First-principles data

Ba2LaAg2TaO8 (space group P4/mmm) | r2SCAN | ρλ product along the least favorable axis 696 ×10⁻¹⁶ Ω m²